Calculations on WTa3S6 (space group R3, no. 146) (uniaxial strain ε = +2.4% along [11-20]) with PET-MAD-S 1.6 (machine-learned potential) yield a cell volume per atom of 18 Å3/atom.
With r2SCAN+rVV10, we obtain for amorphous Hf59Ti24Ta17 oxide (remark: a learned potential made the glass) a mean Born effective charge of hafnium of 5.17 e, a mean Born effective charge of oxygen of -2.52 e, a mean Born effective charge of tantalum of 6.07 e and a mean Born effective charge of titanium of 4.87 e.
Calculations on Co5VTi4 (space group P4/mmm, no. 123) with r2SCAN yield a net magnetic moment μ of 0.6 μB/atom.
With r2SCAN, we obtain for NbMn2Te3 (space group P21/m, no. 11) a molecular-field ordering temperature of 1580 K, a TCW of -1060 K, a width of the magnon spectrum of 727 meV, a highest magnon speed of 27 km/s and a velocity of the slowest spin waves of 5.1 km/s.
With r2SCAN+U, we obtain for FrFeSe2O8 (space group R-3, no. 148) a cell volume per atom of 17 Å3/atom.
Calculations on Ru6Ga5Ge (space group Cmmm) with r2SCAN yield a plasma frequency ωp of 6.38 eV, a Fermi-surface rms average of vF of 5.03 ×10⁵ m/s, a ρλ of 7.30 ×10⁻¹⁶ Ω m², a smallest intraband plasma frequency of 5.79 eV, a plasma frequency along the direction where it is highest of 6.76 eV and a best-axis ρλ of 6.66 ×10⁻¹⁶ Ω m².
Calculations on Pt2Pd3Ba8 (space group C2/m, no. 12) with r2SCAN yield a density of states at the Fermi level of 0.49 per eV per atom.
Calculations on Ir2CoTa (space group I-4m2, no. 119) with optB88-vdW yield an electronic density of states near the Fermi level (within about 0.2 eV) of 0.946 states/eV per atom and a Fermi-surface average of vF of 2.709 10⁵ m/s.